Calculated properties

Crystal & Space group & System & Theory & Remark & Result & experimental value \\
\hline
Ti4SiN2 & Cmcm & - & r2SCAN meta-GGA & - & mean Bader effective charge QB of Ti 1.38 e; mean Bader effective charge QB of Si -1.77 e; mean Bader effective charge QB of N -1.88 e & - \\
Ti6N5 & C2/m & (0 1 0) face, a half layer of Ti2N termination above Ti2N2 & r2SCAN meta-GGA & - & surface energy σ 2.47 J/m² & - \\
SnO2(100)/Cu(111) interface & - & - & r²SCAN+rVV10 & this method failed a lab check: a work of adhesion's change between two substrates & work of separation (WoS) 1.30 J/m²; W_adh (upper limit 2 × metal surface energy) 1.30 J/m²; equilibrium contact angle 107 degrees & - \\
Na4CuPoO6 & C2/c & - & r²SCAN+U & - & closest Cu–O contact distance 1.99 angstrom; closest Po–O contact distance 2.00 angstrom; closest Na–O contact distance 2.24 angstrom & - \\
Mg5Rh4Cu & P4/mmm & - & r2SCAN meta-GGA & - & density of electronic states at εF 0.39 per eV per atom & - \\
Ba3ScIrO6 & R-3c & - & r2SCAN meta-GGA & - & energy above the convex hull 0.0 meV per atom; cohesive energy 5.84 eV per atom; density 7.28 g/cm³; ΔEf with SOC -2.726 eV per atom & - \\
CsMoO2(NO3)3 & C2 & - & r2SCAN meta-GGA & - & n (E ∥ b) 1.539; refractive index n for polarisation along θ = 86° from z, φ = 0° from x 1.551; refractive index n for polarisation along θ = 4° from z, φ = 180° from x 1.648 & - \\
La2Mg6Sn3 & P-62m & - & r2SCAN meta-GGA & - & elastic modulus c11 89.7 GPa; elastic modulus c12 27.2 GPa; elastic modulus c13 28.5 GPa; elastic modulus c33 95.9 GPa; elastic modulus c44 38.6 GPa & - \\
Zr2CoSi & P2_1/m & - & r2SCAN meta-GGA & - & partial DOS of Zr 4d states at EF per eV and Zr atom 0.98; partial DOS of Co 3d states at EF per eV and Co atom 0.81; partial DOS of Si 3p states at EF per eV and Si atom 0.31 & - \\
Nb5Pd4P4 & I4/m & - & r2SCAN meta-GGA & - & superconducting gap Δ 0.077 meV; London penetration depth λL 89 nm; ξ 600 nm; renormalized Sommerfeld coefficient γ0(1 + λep) 18 mJ/(K² mol of formula units); N_↑(EF) + N_↓(EF) 0.41 per eV per atom; ħΩ_p 2.6 eV & - \\
LiZrS2 & R-3m & - & r²SCAN+rVV10 & - & shear elastic modulus 45 GPa; Young's modulus 111 GPa & - \\
inverse perovskite Ti3InC & - & - & r2SCAN meta-GGA & without LO-TO splitting & highest optical phonon frequency at Γ 640 cm⁻¹ & - \\
MnSnO4 & Cmmm & - & HSE06 hybrid DFT & - & optical dielectric constant 5.83; n 2.42; n_max − n_min 0.457; reflectance in the transparent region below the gap 0.172; electronic polarizability 9.45 Å³ per formula unit & - \\
Mg3Cd3S2Se4 & Cm & neutral vacant selenium site (Va_Se) (site 4 of 4), 36-atom cell, from the pure elements & DFT (PBEsol) & - & formation energy E_f 3.34 eV & - \\
Ti3MnB4 & Pmmm & - & r2SCAN meta-GGA & - & total magnetic moment per atom 0.00 μB/atom & - \\
Cs6Bi4O9 & P-1 & - & r2SCAN meta-GGA & - & elastic modulus c45 -0.2 GPa; elastic modulus c46 -0.1 GPa; elastic modulus c56 -1.1 GPa & - \\
V3Sb4 & C2/m & - & r2SCAN meta-GGA & - & shear elastic modulus 54.7 GPa; Young's modulus 133 GPa; Poisson coefficient 0.22; density 7.13 g/cm³; modulus of hydrostatic compression 77.9 GPa; elastic anisotropy (universal index) 0.48 & - \\
monoclinic As2Te3 & - & - & rev-vdW-DF2 & - & second-order elastic constant C11 47.1 GPa; second-order elastic constant C12 9.5 GPa; second-order elastic constant C13 11.3 GPa & - \\
SiO2–La2O3 glass (91.3 mol% SiO2, 8.7 mol% La2O3) & - & - & r²SCAN+rVV10 & a learned potential made the glass & density 2.956 g/cm³; Young's modulus 63.5 GPa; average cation coordination number 4.39; bond length (mean) 1.828 angstrom; formation energy -3.10 eV per atom & - \\
bcc Cr(110)/hexagonal CdS(10-10) junction, coincidence cell 3 & - & - & r²SCAN+rVV10 & this method failed a lab check: work of separation & work of interfacial separation 1.91 J/m² & - \\
Sr2PtGe3 & Pmm2 & - & r2SCAN meta-GGA & - & abs. cross section per particle volume (small sphere in water, 400–700 nm) 12 μm²/μm³; abs. cross section per particle volume (small sphere in water, 700–1350 nm) 5.1 μm²/μm³ & - \\
Cs6AgCl5 & C2/m & - & r²SCAN+rVV10 & - & principal EFG component Vzz at the Ag site -0.126 ×10²¹ V/m²; η of the EFG at Ag 0.05 & - \\
brannerite-type ZnV2O6 & C2/m & Mo on V's site & r²SCAN with HSE06 band edges & further charges may be stable & FWHM at 300 K of the luminescence from hole capture by a centre of charge 0 0.55 eV & - \\
tetragonal AlInP2(001) [zincblende (100)]/tetragonal HfO2(001) junction & - & - & r²SCAN+rVV10 & - & work of interfacial separation 0.50 J/m²; shortest distance across the interface 2.25 angstrom; interfacial dipole 0.05 eV & - \\
zinc blende InAs & - & - & vdW-DF3-opt2 & - & bulk modulus B 52 GPa & bulk modulus = 59.2 GPa (4-coordinated) \\
Cs2MgCdBr6 & R-3m & - & r²SCAN+rVV10 & - & Cs 5p orbital occupancy per atom 6.0; DOS-weighted average of E − E_VBM over occupied Cs 5p states -6.53 eV; Cd 4d orbital occupancy per atom 10; DOS-weighted average of E − E_VBM over occupied Cd 4d states -7.21 eV; Br 4p orbital occupancy per atom 5.7; DOS-weighted average of E − E_VBM over occupied Br 4p states -1.24 eV & - \\
ScMg5 & Cmmm & - & r2SCAN meta-GGA & - & elastic modulus c44 39.2 GPa; elastic modulus c55 38.1 GPa; elastic modulus c66 51.5 GPa & - \\
Ba3P14 & P2_1/c & (0 1 0) face, a half layer of Ba termination above P & r2SCAN meta-GGA & - & calculated surface electronic gap 1.86 eV & - \\
chalcopyrite CdSnP2 & I-42d & - & r2SCAN meta-GGA & - & dE_g/dT due to thermal expansion at 300 K -0.09 meV/K; ΔEg from zero-point lattice expansion -25 meV; ΔEg(300 K) from thermal expansion (incl. zero-point) -39 meV & - \\
CdBeTe2 & I-42d & aluminum substitutional on beryllium (Al_Be), in the growth that favours it most & r²SCAN+rVV10 with HSE06 band edges & - & formation energy E_f of the defect with charge +1 for a Fermi level at the top of the valence band -0.94 eV; formation energy E_f of the defect with charge -1 for a Fermi level at the top of the valence band 3.56 eV & - \\
Sr6Sn2NH & Fm-3m & - & r2SCAN meta-GGA & - & V/N 28.8 Å3/atom & - \\
Sr2CuBi & Fm-3m & temperature: 300, bands: hse06, carriers: electrons, doping: 19 & AMSET without the carriers' screening of phonons (r²SCAN's bands fitted to HSE06's, with spin-orbit coupling) & - & AMSET thermopower at n = 10¹⁹ cm⁻³ and T = 300 K -310 μV K⁻¹; AMSET-calculated power factor (PF) at 300 K, maximised over electron concentration 164.9 μW/(cm K²); maximum n-type power factor along the best axis at 300 K (AMSET) 164.9 μW/(cm K²); AMSET n-type PF_best/PF_worst at 300 K and the optimal doping for the best axis 1.0 & - \\